[DFT-r2SCAN] Gd4Co3Ga16 [P4/mmm]: cell volume = 397.9 Å³, number of formula units Z = 1
[OFR2] LiCu2AgO4 [No. 25]: cell volume (8 atoms) = 89.37 Å³
[DFT-r2SCAN] Y4Rh2Ir [R-3m]: cell volume (hexagonal axes) = 473.8 Å³, number of atoms in the cell = 21
[LDA+U] MgNiO3 [No. 148]: cell volume (hexagonal axes, Z = 6) = 272.6 Å³, volume per atom = 9.085 Å³
[DFT-r2SCAN] CaFeRhAs2 [No. 119]: cell volume = 180.4 Å³, number of formula units Z = 2
[MS-PBEl] CaSiN2 (calcium silicon nitride) [No. 64]: cell volume (32 atoms) = 412.4 Å³, volume per atom = 12.89 Å³
[revPBE+D3] TiN (titanium nitride): cell volume (Z = 4) = 73.28 Å³
[DFT-r2SCAN] BaMg2Au3 [No. 123]: cell volume (Z = 1) = 129.6 Å³, volume per atom = 21.60 Å³
[DFT-PBEsol] Mg4ZrAg5 [No. 123]: cell volume = 179.4 Å³, number of atoms in the cell = 10
[DFT-PBEsol] Ta7NbAu4 [I4mm]: cell volume = 416.2 Å³, number of atoms in the cell = 24, volume per atom = 17.34 Å³
[PBE+D3(BJ)] CaCdI4 [C2/m]: cell volume = 450.0 Å³, number of atoms in the cell = 12
[DFT-r2SCAN] LuBiO4 [No. 88]: cell volume (24 atoms) = 305.1 Å³, volume per atom = 12.71 Å³
[MACE-MPA-0 (machine-learned potential)] δ-H3AlO3: cell volume = 194.4 Å³, number of formula units Z = 4
[DFT (LDA)] ordered Ta0.5Nb0.5As [No. 44]: cell volume (8 atoms) = 134.0 Å³
[DFT-r2SCAN] TiAlIr2Co8 [P-4m2] (remark: doubtful): cell volume = 144.9 Å³, number of atoms in the cell = 12
[DFT-r2SCAN] MgPt [No. 198]: cell volume (8 atoms) = 128.6 Å³, volume per atom = 16.08 Å³
[r2SCAN+U] MgNi3O4 [No. 123]: cell volume = 73.36 Å³, number of atoms in the cell = 8
[DFT-PBE] ErCoSi3 [Cmmm]: cell volume (20 atoms) = 323.0 Å³
[rev-vdW-DF2] ordered In0.5Ga0.5S [No. 140]: cell volume (16 atoms) = 368.6 Å³, volume per atom = 23.04 Å³
[DFT-r2SCAN] YAuGe [No. 186]: cell volume = 125.6 Å³, number of formula units Z = 2, volume per atom = 20.93 Å³
[DFT-HSE06] α-alumina [No. 167]: cell volume (hexagonal axes, 30 atoms) = 254.1 Å³
[DFT-PBEsol] Lu2WO6 [I-42m]: cell volume = 241.3 Å³, number of atoms in the cell = 18
[r2SCAN+rVV10] BiAlSe2F4 [P1]: cell volume = 1163 Å³, number of formula units Z = 8
[DFT-r2SCAN] BeCd2ZnSe4 [No. 160]: cell volume (hexagonal axes, Z = 3) = 582.2 Å³